At the DFT (r2SCAN) level, the 99Ru Mössbauer effect in Ru3Sn5Y2 (Ibam) shows a mean IS (vs. metallic Ru) of -0.60 mm/s.
According to DFT (r2SCAN), the 99Ru Mössbauer spectrum of Gd3Ru4Si12 (Cmce) has a mean IS (vs. metallic Ru) of -0.29 mm/s.
At the DFT (r2SCAN) level, the 99Ru Mössbauer effect in NbRu3V2 (P4/mmm) shows a mean IS (vs. metallic Ru) of 0.09 mm/s.
According to DFT (r2SCAN), the 99Ru Mössbauer effect in In2RuY6 (Pmm2) has a mean IS (vs. metallic Ru) of 0.16 mm/s.